At the r2SCAN level, Cu1 Sn2 Y2 in C2/m shows an energy above hull (E$_{hull}$) of 58 meV/atom, an atomization energy per atom of 4.42 eV atom⁻¹, an electronic DOS g(E$_F$) of 0.42 per eV per atom, a band-structure Sommerfeld coefficient γ$_{band}$ of 4.95 mJ/(mol K²), a crystal density of 6.68 g cm⁻³ and a formation energy with SOC of -0.693 eV atom⁻¹.

According to r²SCAN+rVV10, Hf1 Te10 Ti4 in P-3m1 has an energy above hull (E$_{hull}$) of 6 meV/atom, an atomization energy per atom of 4.28 eV atom⁻¹, an electronic DOS g(E$_F$) of 0.38 per eV per atom, a band-structure Sommerfeld coefficient γ$_{band}$ of 13.5 mJ/(mol K²), a crystal density of 6.52 g cm⁻³ and a formation energy with SOC of -0.851 eV atom⁻¹.

According to r2SCAN, In1 Mg8 in I4/mmm has an energy above hull (E$_{hull}$) of 10 meV/atom, an atomization energy per atom of 1.83 eV atom⁻¹, an electronic DOS g(E$_F$) of 0.36 per eV per atom, a band-structure Sommerfeld coefficient γ$_{band}$ of 7.65 mJ/(mol K²) and a crystal density of 2.54 g cm⁻³.

According to r2SCAN, Ge1 Hf1 Mn1 in I4/mmm has an energy above hull (E$_{hull}$) of 57 meV/atom, an atomization energy per atom of 5.06 eV atom⁻¹, an electronic DOS g(E$_F$) of 0.62 per eV per atom, a band-structure Sommerfeld coefficient γ$_{band}$ of 4.41 mJ/(mol K²), a crystal density of 10.1 g cm⁻³ and a formation energy with SOC of -0.576 eV atom⁻¹.

According to r2SCAN, As3 Co2 Mn3 Rh1 in Amm2 has an energy above hull (E$_{hull}$) of 32 meV/atom, an atomization energy per atom of 4.05 eV atom⁻¹, an electronic DOS g(E$_F$) of 0.36 per eV per atom, a band-structure Sommerfeld coefficient γ$_{band}$ of 7.74 mJ/(mol K²) and a crystal density of 8.14 g cm⁻³.

At the r2SCAN level, Eu1 Ge1 Li2 in Pmmn shows an energy above hull (E$_{hull}$) of 0.0 meV/atom, an atomization energy per atom of 2.79 eV atom⁻¹, an electronic DOS g(E$_F$) of 0.39 per eV per atom, a band-structure Sommerfeld coefficient γ$_{band}$ of 3.64 mJ/(mol K²) and a crystal density of 4.49 g cm⁻³.

According to r2SCAN, Co2 P2 Zr1 in I4/mmm has an energy above hull (E$_{hull}$) of 38 meV/atom, an atomization energy per atom of 5.30 eV atom⁻¹, an electronic DOS g(E$_F$) of 0.21 per eV per atom, a band-structure Sommerfeld coefficient γ$_{band}$ of 2.45 mJ/(mol K²) and a crystal density of 7.11 g cm⁻³.

At the r²SCAN+rVV10 level, Cl8 Np1 Rb1 Tl2 in P2/m shows an energy above hull (E$_{hull}$) of 110 meV/atom, an atomization energy per atom of 3.46 eV atom⁻¹, an electronic DOS g(E$_F$) of 0.16 per eV per atom, a band-structure Sommerfeld coefficient γ$_{band}$ of 4.7 mJ/(mol K²), a crystal density of 4.54 g cm⁻³ and a formation energy with SOC of -1.682 eV atom⁻¹.

According to r2SCAN, As1 Sc4 Te3 in Cmmm has an energy above hull (E$_{hull}$) of 49 meV/atom, an atomization energy per atom of 4.62 eV atom⁻¹, an electronic DOS g(E$_F$) of 0.54 per eV per atom, a band-structure Sommerfeld coefficient γ$_{band}$ of 10.24 mJ/(mol K²), a crystal density of 5.44 g cm⁻³ and a formation energy with SOC of -1.388 eV atom⁻¹.

According to r2SCAN, Nb1 W14 Zr1 in Cmmm has an energy above hull (E$_{hull}$) of 53 meV/atom, an atomization energy per atom of 7.72 eV atom⁻¹, an electronic DOS g(E$_F$) of 0.37 per eV per atom, a band-structure Sommerfeld coefficient γ$_{band}$ of 13.8 mJ/(mol K²), a crystal density of 17.58 g cm⁻³ and a formation energy with SOC of 0.015 eV atom⁻¹.

According to r2SCAN, Ni1 Sn3 Sr1 in I4mm has an energy above hull (E$_{hull}$) of 7 meV/atom, an atomization energy per atom of 3.69 eV atom⁻¹, an electronic DOS g(E$_F$) of 0.34 per eV per atom, a band-structure Sommerfeld coefficient γ$_{band}$ of 4.05 mJ/(mol K²), a crystal density of 6.80 g cm⁻³ and a formation energy with SOC of -0.439 eV atom⁻¹.

According to r2SCAN, In6 La2 Rh1 Sn2 in P4/mmm has an energy above hull (E$_{hull}$) of 2 meV/atom, an atomization energy per atom of 3.69 eV atom⁻¹, an electronic DOS g(E$_F$) of 0.38 per eV per atom, a band-structure Sommerfeld coefficient γ$_{band}$ of 9.9 mJ/(mol K²), a crystal density of 7.76 g cm⁻³ and a formation energy with SOC of -0.587 eV atom⁻¹.